Simulation summary

DFT-r2SCAN gives YOs₂Si₂ (space group I4/mmm) a compression modulus of 176 GPa. DFT-r2SCAN predicts that Ca2PtAuAl4 (space group Amm2) has a Re εr at 633 nm wavelength of 0.45 and an imaginary dielectric function ε2(633 nm) of 14.